* ZrMo2 (100) grown on Ni3Sn4 (100): r2SCAN+rVV10 work of separation 3.99 J/m^2, shortest nearest-neighbour distance across the interface 2.41 Å, contact potential -0.60 eV
* orthorhombic Ag3Au2Ge (No. 74): DFT (r2SCAN) DOS at the Fermi level 0.29 per eV per atom
* tetragonal Ni2IrAu (No. 123): DFT (r2SCAN) DOS at the Fermi level 0.92 per eV per atom
* tetragonal TaGa2 (No. 141): DFT (r2SCAN) shortest Ga–Ga bond length 2.59 Å, shortest Ta–Ga distance 2.69 Å
* rhombohedral AcCu2Al (No. 166): DFT (r2SCAN) calculated bandgap energy 0.00 eV
* La6BiS7 (R3), (21-31) surface: DFT (r2SCAN) γ_surf 0.62 J/m^2
* tetragonal CoAsO4 (No. 109): r2SCAN+U shifted to the HSE06 gap RI (long-wavelength limit) 2.24, high-frequency dielectric constant ε_∞ 5.04, refractive index n (λ = 589 nm) 2.32, double refraction at long wavelengths 0.175, birefringence value (Δn) at λ = 589 nm 0.184, Abbe no. 22
* La4AlGa3 (Cm), -1% biaxial strain in the (001) plane: DFT-PBEsol lowest optical phonon frequency at Γ (imaginary shown as negative) 63.43 1/cm
* triclinic Bi2Sb4O8Se (No. 2), using the Bi2Sb4O8S cell parameters: MACE-MPA-0 (machine-learned potential) (remark: without LO-TO splitting) highest phonon wavenumber at q = 0 (without LO–TO splitting) 644 1/cm
* K2Mg(CO3)2·4H2O (P21/c): r2SCAN+rVV10 volume per atom 9.9 A^3/atom
* orthorhombic Sr2ZnO3 (No. 62), free carriers (electrons): r2SCAN+SOC (PF/τ)_max (300 K) 2.4 ×10¹⁰ W/(m K² s), (PF/τ)_max (600 K) 6.8 ×10¹⁰ W/(m K² s), (PF/τ)_max (900 K) 12 ×10¹⁰ W/(m K² s)
* monoclinic WO2F (No. 15), 600 K: r2SCAN+U 50% quantile of the κ_L-weighted phonon frequency distribution 106 1/cm, 90% quantile of the κ_L-weighted phonon frequency distribution 360 1/cm
* Ge (germanium), H at an interstitial site complexed with a substitutional As dopant: hybrid DFT (HSE06) pair binding energy (positive if bound) for As_Ge^{•} + H_i′ ⇌ (As_Ge-H_i)^{×} 0.90 eV
* P-6m2 WC(10-10) on F-43m GaN(100): r2SCAN+rVV10 shortest nearest-neighbour distance across the interface 1.39 Å, interface dipole potential step ΔV -1.55 eV
* trigonal LiZrSe2 (No. 164), -0.75% strain applied along the [0001] axis: HSEsol (remark: without LO-TO splitting) highest phonon wavenumber at q = 0 (without LO–TO splitting) 346 1/cm
* MgCd7Te8 (F-43m), neutral Cd vacancy, site 4b at 0.5 0.5 0.5, Cd-rich: r2SCAN+rVV10 unrelaxed defect formation energy 3.24 eV, ΔM_tot 0.0 Bohr magnetons